{"compound": "MgCu3O4", "space_group": "Amm2", "method": "LDA+U", "remark": "another spin order may be lower", "magnetic moment per formula unit [μB]": 2.98}
{"compound": "Rb3YAs2", "space_group": "Ibam", "method": "r²SCAN+rVV10", "magnetic moment per formula unit [μB]": 0.00}
{"compound": "GePBr", "space_group": "Pnnm", "method": "DFT (r2SCAN)", "magnetic moment per formula unit [μB]": 0.00}
{"compound": "FePt6Si", "space_group": "P4/mmm", "method": "RPBE", "magnetic moment per formula unit [μB]": 0.00}
{"compound": "HfNbMoS6", "space_group": "R3", "method": "OFR2", "remark": "not the ground state", "magnetic moment per formula unit [μB]": 1.96}
{"compound": "GeTaS3", "space_group": "P21/m", "method": "r²SCAN+rVV10", "magnetic moment per formula unit [μB]": 0.00}
{"compound": "CaThF6", "space_group": "P321", "method": "r²SCAN+U", "magnetic moment per formula unit [μB]": 0.00}
{"compound": "sulfur dioxide", "space_group": "Aea2", "method": "r²SCAN+D4", "magnetic moment per formula unit [μB]": 0.00}
{"compound": "AgHg2AuSiSeS4", "space_group": "P2_1", "method": "DFT (r2SCAN)", "magnetic moment per formula unit [μB]": 0.00}
{"compound": "La2N", "space_group": "R-3m", "method": "r²SCAN+rVV10", "magnetic moment per formula unit [μB]": 0.9}
{"compound": "Cu5Ga3Al2Se9S", "space_group": "C2", "method": "DFT (r2SCAN)", "magnetic moment per formula unit [μB]": 0.00}
{"compound": "In8C", "space_group": "R-3m", "method": "DFT (r2SCAN)", "magnetic moment per formula unit [μB]": 0.00}